DFT results

compound, space group, theory, result
Ca₄PNCl₂, "R3̄m, No. 166", r2SCAN+rVV10, "volume of the conventional unit cell (hexagonal axes, 24 atoms) 519.8 Å³"
Cd₂STe, "Pmc2₁, No. 26", r2SCAN, volume of the conventional unit cell 240.3 Å³; number of formula units Z 2; volume per atom 30.04 Å³